* Fm-3m CdF2(111) on Pnma MoO3(100), fit 2: r²SCAN+rVV10 with HSE06 band edges valence band offset (CdF2 relative to MoO3) -0.113 eV, conduction band offset (CdF2 relative to MoO3) 1.91 eV
* LaAu6Ga4 (P-6m2): DFT-r2SCAN unscreened Drude plasma frequency ħω_p 5.02 eV, minimum unscreened plasma energy over polarizations 4.76 eV, lowest plasmon energy 11.90 eV, localized surface plasmon resonance quality factor −ε1/ε2 at 633 nm 0.56, total solar absorptance of an opaque surface 33 %, luminous transmittance of a 10 nm thick film 25 %
* LaIr2O6 (P-31m, no. 162): DFT-r2SCAN total magnetic moment per atom 0.00 μ_B/atom
* Ta2NbRh9 (P-3m1, no. 164): PET-OMat-S (machine-learned potential) formation energy from the elements -0.57 eV per atom
* La2Cu2O2SeS (P4mm): DFT-r2SCAN avg. Bader charge (La) 2.04 e, avg. Bader charge (Cu) 0.39 e, avg. Bader charge (O) -1.34 e, avg. Bader charge (Se) -1.06 e, avg. Bader charge (S) -1.12 e
* Ca2Pd3InGa4 (P-4m2, no. 115): DFT-r2SCAN volume-normalised absorption cross-section of a small spherical particle in water over 400–700 nm 32 μm²/μm³, volume-normalised absorption cross-section of a small spherical particle in water over 700–1350 nm 3.5 μm²/μm³
* Na2Li2V4Se5S3 (Cm, no. 8): GW (G0W0 from r²SCAN) theoretical bandgap 0.73 eV
* YLiSTe (R-3m, no. 166): DFT-HSE06 ρ 4.266 g/cm³, mean nearest-neighbour (NN) spacing 2.728 Å, unit-cell edge length a 4.505 Å, cell length c 33.95 Å, average distance from the Li site to its 4 nearest neighbors 2.773 Å